Calculated properties

Q: What does a learned potential, harmonic, on a structure that the potential relaxed and DFT didn't give for Sr2GdCu2TaO8 (space group I4/mcm)?
A: The upper-to-lower edge frequency ratio of the lowest phonon band gap (machine-learning potential, 1 if no gap) is 1.1, the E_ZP (ML potential) is 56.5 meV/atom and the vibrational contribution to the entropy at T = 298 K (ML potential) is 328 J/(mol K).

Task: estimate the PET-MAD, harmonic, on a structure that the potential relaxed and DFT didn't result for SrAu4S3 (space group R-3c, no. 167).
Answer: upper-to-lower edge frequency ratio of the lowest phonon band gap (machine-learning potential, 1 if no gap) 1.57, E_ZP (ML potential) 28.9 meV/atom and vibrational contribution to the entropy at T = 298 K (ML potential) 327.2 J/(mol K)

Q: What does a learned potential, harmonic, on a structure that the potential relaxed and DFT didn't give for Pd5Al6 (space group P-3m1, no. 164)?
A: The upper-to-lower edge frequency ratio of the lowest phonon band gap (machine-learning potential, 1 if no gap) is 1.05, the E_ZP (ML potential) is 36.2 meV/atom and the vibrational contribution to the entropy at T = 298 K (ML potential) is 339 J/(mol K).

Task: estimate the a learned potential, harmonic, on a structure that the potential relaxed and DFT didn't result for AuScO2 (space group P63/mmc, no. 194).
Answer: upper-to-lower edge frequency ratio of the lowest phonon band gap (machine-learning potential, 1 if no gap) 1, E_ZP (ML potential) 61.1 meV/atom and vibrational contribution to the entropy at T = 298 K (ML potential) 93.6 J/(mol K)

Task: estimate the a learned potential, harmonic, on a structure that the potential relaxed and DFT didn't result for Li2BaTe2 (space group P-3m1, no. 164).
Answer: upper-to-lower edge frequency ratio of the lowest phonon band gap (machine-learning potential, 1 if no gap) 1.48, E_ZP (ML potential) 29.2 meV/atom and vibrational contribution to the entropy at T = 298 K (ML potential) 188.5 J/(mol K)

Q: What does a learned potential, harmonic, on a structure that the potential relaxed and DFT didn't give for Nb2O3F3 (space group R-3m)?
A: The upper-to-lower edge frequency ratio of the lowest phonon band gap (machine-learning potential, 1 if no gap) is 1, the E_ZP (ML potential) is 59.7 meV/atom and the vibrational contribution to the entropy at T = 298 K (ML potential) is 168.0 J/(mol K).

Task: estimate the PET-OMat, harmonic, on a structure that the potential relaxed and DFT didn't result for LaCo2As3 (space group Pbcm).
Answer: upper-to-lower edge frequency ratio of the lowest phonon band gap (machine-learning potential, 1 if no gap) 1, E_ZP (ML potential) 29.6 meV/atom and vibrational contribution to the entropy at T = 298 K (ML potential) 205.8 J/(mol K)

Q: What does a learned potential, harmonic, on a structure that the potential relaxed and DFT didn't give for Sc3BeB5 (space group P-62m, no. 189)?
A: The upper-to-lower edge frequency ratio of the lowest phonon band gap (machine-learning potential, 1 if no gap) is 1, the E_ZP (ML potential) is 86.5 meV/atom and the vibrational contribution to the entropy at T = 298 K (ML potential) is 108.0 J/(mol K).

Task: estimate the a learned potential, harmonic, on a structure that the potential relaxed and DFT didn't result for BaY3Cu4 (space group Pmmm) (element: Ba).
Answer: upper-to-lower edge frequency ratio of the lowest phonon band gap (machine-learning potential, 1 if no gap) 1.1, E_ZP (ML potential) 21.8 meV/atom, vibrational contribution to the entropy at T = 298 K (ML potential) 340.8 J/(mol K), average vibrational frequency of Ba from a machine-learning potential 59 cm⁻¹ and MLIP-predicted per-axis RMS thermal displacement of Ba atoms at 298 K 0.171 Å

Task: estimate the PET-MAD, harmonic, on a structure that the potential relaxed and DFT didn't result for SrHfSnS5 (space group Pbam).
Answer: upper-to-lower edge frequency ratio of the lowest phonon band gap (machine-learning potential, 1 if no gap) 1, E_ZP (ML potential) 35.3 meV/atom and vibrational contribution to the entropy at T = 298 K (ML potential) 260.0 J/(mol K)

Q: What does a learned potential, harmonic, on a structure that the potential relaxed and DFT didn't give for Ag2NiMnO4 (space group P2/c, no. 13)?
A: The upper-to-lower edge frequency ratio of the lowest phonon band gap (machine-learning potential, 1 if no gap) is 1, the E_ZP (ML potential) is 63.1 meV/atom and the vibrational contribution to the entropy at T = 298 K (ML potential) is 168.0 J/(mol K).

Q: What does a learned potential, harmonic, on a structure that the potential relaxed and DFT didn't give for Sc3Re2GeSi3 (space group Pnma, no. 62) (element: Ge)?
A: The upper-to-lower edge frequency ratio of the lowest phonon band gap (machine-learning potential, 1 if no gap) is 1, the E_ZP (ML potential) is 44.4 meV/atom, the vibrational contribution to the entropy at T = 298 K (ML potential) is 234.0 J/(mol K), the average vibrational frequency of Ge from a machine-learning potential is 208 cm⁻¹ and the MLIP-predicted per-axis RMS thermal displacement of Ge atoms at 298 K is 0.067 Å.